First-principles data

When monoclinic CsKNi(CN)4 (C2/c) is calculated with r2SCAN, the 11 component of the elastic stiffness tensor in Voigt notation is 21.9 GPa, the 12 component of the elastic stiffness tensor in Voigt notation is 8.2 GPa, the 13 component of the elastic stiffness tensor in Voigt notation is 6.7 GPa, the 22 component of the elastic stiffness tensor in Voigt notation is 31.2 GPa, the 23 component of the elastic stiffness tensor in Voigt notation is 13.6 GPa and the 33 component of the elastic stiffness tensor in Voigt notation is 35.7 GPa.
We ran r2SCAN on CaAgSe2 (P4/mmm) and found that its 11 component of the elastic stiffness tensor in Voigt notation is 98.5 GPa, its 12 component of the elastic stiffness tensor in Voigt notation is 52.5 GPa, its 13 component of the elastic stiffness tensor in Voigt notation is 25.7 GPa, its 33 component of the elastic stiffness tensor in Voigt notation is 127 GPa, its 44 component of the elastic stiffness tensor in Voigt notation is 14.1 GPa and its 66 component of the elastic stiffness tensor in Voigt notation is 47.1 GPa.